- N3 Nb1 Ti2 [Pmmm]: r2SCAN volume of the unit cell 119.5 Å³, number of atoms in the cell 12, volume per atom 9.961 Å³
- HgZn3Te4 [P3m1]: PBE cell volume V 250.2 Å³, number of formula units Z 1
- Al2 Fe2 Ir2 Ti1 Zr1 [P-4m2]: r2SCAN volume of the conventional unit cell (8 atoms) 111.7 Å³
- sodium lanthanum titanate (NaLaTi2O6) [Amm2]: MACE-MPA-0 (machine-learned potential) cell volume (20 atoms) 239.7 Å³